Calculated properties

- Mg2HgZnS4 (P3m1): DFT (PBEsol) c13 44.55 GPa, c33 104.0 GPa, c44 16.58 GPa, Poisson's ratio (Voigt–Reuss–Hill average) 0.358, polycrystalline longitudinal sound velocity 4.620 km s⁻¹, transverse sound velocity vt of the polycrystalline aggregate 2.173 km s⁻¹
- CsBe4P3 (P4/mmm): DFT (PBEsol) c13 25.63 GPa, c33 90.44 GPa, c44 40.40 GPa, Poisson's ratio (Voigt–Reuss–Hill average) 0.189, polycrystalline longitudinal sound velocity 5.936 km s⁻¹, transverse sound velocity vt of the polycrystalline aggregate 3.676 km s⁻¹
- Pd5Ni (P4/mmm): DFT (PBEsol) c13 178.0 GPa, c33 249.0 GPa, c44 98.35 GPa, largest on-site spin moment 0.906 μB, Poisson's ratio (Voigt–Reuss–Hill average) 0.350, polycrystalline longitudinal sound velocity 5.013 km s⁻¹
- ordered Ga0.5Al0.5Te (P-6m2): vdW-DF2 c13 7.36 GPa, c33 22.90 GPa, c44 5.56 GPa, Poisson's ratio (Voigt–Reuss–Hill average) 0.256
- SrPdSb2O6 (R3): DFT (PBEsol) (remark: doubtful: the cell is unstable against strain in DFT) c13 27.14 GPa, c44 6.45 GPa
- HfTiS4 (I-4): DFT (PBEsol) c13 12.25 GPa, c33 28.74 GPa, c44 10.03 GPa, Poisson's ratio (Voigt–Reuss–Hill average) 0.239, polycrystalline longitudinal sound velocity 2.428 km s⁻¹, transverse sound velocity vt of the polycrystalline aggregate 1.422 km s⁻¹
- Ti2PtNiSi2 (R3m): DFT (PBEsol) c13 108.8 GPa, c33 310.6 GPa, c44 79.38 GPa, 50th-percentile optical transition energy 2.663 eV, Poisson's ratio (Voigt–Reuss–Hill average) 0.294, polycrystalline longitudinal sound velocity 6.224 km s⁻¹
- BaCdSe2 (P63/mmc): HSE12+SOC c13 33.10 GPa, c33 90.29 GPa, c44 17.66 GPa, Poisson's ratio (Voigt–Reuss–Hill average) 0.361, polycrystalline longitudinal sound velocity 3.471 km s⁻¹, transverse sound velocity vt of the polycrystalline aggregate 1.618 km s⁻¹